Computed values

Cd5TeSe4 (P3m1) | r2SCAN+rVV10 | mn* parallel to the (001) plane 0.11 m₀ | electron effective mass along [001] 0.10 m₀